Computed values

- Ba-Sr-Ca-Au compound BaSrCa2Au (P4/mmm): r²SCAN nearest neighbours (Ca–Au) 2.97 Å, nearest neighbours (Sr–Au) 3.09 Å, nearest neighbours (Ba–Sr) 4.20 Å